First-principles data

Within PET-OMAD-S (machine-learned potential), CdHg2Te3 (P3m1) is found to have a cell volume V of 207.1 Å³, a number of atoms in the cell of 6 and a volume per atom of 34.51 Å³.
Within GGA-PBEsol, Hf2TiN3 (P-3m1) is found to have a unit cell volume (Z = 1) of 64.46 Å³.
Within GGA-PBEsol, YAl (Pm-3m) is found to have a unit cell volume (Z = 1) of 45.23 Å³.
TiAgZn6 (P4/mmm) was studied in PET-MAD-S 1.6 (machine-learned potential), where its cell volume (8 atoms) equals 118.3 Å³.
Within EAM (force field), WAg2 (Immm) is found to have a unit cell volume (6 atoms) of 104.3 Å³ and a volume per atom of 17.38 Å³.
NiRuF6 (R-3) was studied in r2SCAN+U+rVV10, where its unit cell volume (hexagonal axes, Z = 3) equals 280.3 Å³.
SnPbGe2Si8 (P1) was studied in HISS, where its unit cell volume (Z = 1) equals 270.4 Å³.
Within revPBE, rocksalt holmium(III) nitride is found to have a cell volume (8 atoms) of 117.8 Å³ and a volume per atom of 14.73 Å³.
Within SevenNet-l3i5+D3(BJ) (machine-learned potential), C2SiN4 (Pm) is found to have a volume of the unit cell (Z = 2) of 103.4 Å³.
Within r2SCAN+rVV10, CsYCoS3 (Cmcm) is found to have a cell volume V (Z = 4) of 631.4 Å³.
Within GGA-PBEsol, KPrCdSe3 (Cmcm) is found to have a cell volume V (Z = 4) of 701.5 Å³.
Ba2Cu (I4/mmm) was studied in HISS, where its unit-cell volume (6 atoms) equals 253.9 Å³.
ZrBr (zirconium(I) bromide) (P3m1) was studied in r2SCAN+rVV10, where its unit cell volume (8 atoms) equals 196.9 Å³.
Within r2SCANh, Ag15ZnGeP15N32 (I-4) is found to have a unit-cell volume (128 atoms) of 1407 Å³.
ZrMnZn2Cu2 (Imm2) was studied in PET-OMat-S (machine-learned potential), where its unit cell volume equals 174.1 Å³ and its number of atoms in the cell equals 12.
Y2Th4O11 (Cm) was studied in r²SCAN, where its unit cell volume equals 516.1 Å³ and its number of atoms in the cell equals 34.